Computed values

[r2SCAN] Ni2HfZrS6 in P312: net moment per formula unit = 0.00 μB
[r2SCAN] LiCu2AsS4 in I-42m: net moment per formula unit = 0.00 μB